Simulation summary

r2SCAN+rVV10 gives tetragonal Ba₅PbI₄ (I4/m, No. 87) a volume-normalised absorption cross-section of a small spherical particle in water over 400–700 nm of 25 μm²/μm³ and a volume-normalised absorption cross-section of a small spherical particle in water over 700–1350 nm of 16 μm²/μm³.